compound	symmetry	theory	result
BiRbCs2Cl6	P21/c, No. 14	r²SCAN+rVV10	conduction-band effective mass along b 1.3 m0; m_e* at 9° from c 1.6 m0; effective electron mass at 9° to the a* axis 2.2 m0
BeMgSi2As4	I-4, No. 82	r²SCAN	electron effective mass 0.40 m0